Simulation summary

Formula, Symmetry, Case, Theory, Result
tetragonal Sc5Co2Ag, I4/mcm, -, r²SCAN, density of states at the Fermi level 0.84 per eV per atom
monoclinic Zr2RhGa3, Cm, -, r²SCAN, calculated band-gap energy 0.00 eV
monoclinic K3NaN4I2, Cm, -, optB88-vdW, N(E) within ~0.2 eV of E_F 0.625 states/eV per atom
orthorhombic CsCuCmS3, Cmcm, -, HSE, calculated bandgap E_g for a single spin orientation 3.96 eV
Sc2Mn3Ru, C2/m, "(001) surface, ending in half a plane of Ru over Sc", r²SCAN, change in distance of the outermost Ru atoms from the slab midplane on relaxation -0.21 Å
cubic LaIrF6, Fm-3m, -, r²SCAN, B_0 85 GPa
orthorhombic In3VO4, Imm2, -, DFT-LDA, average volume per atom 17.0 Å³/atom
orthorhombic W3MnB3, Cmcm, -, r2SCAN + SOC, Mn orbital magnetic moment (spin quantization axis along a) 0.123 Bohr magnetons; m_orb(Mn) for M ∥ b 0.079 Bohr magnetons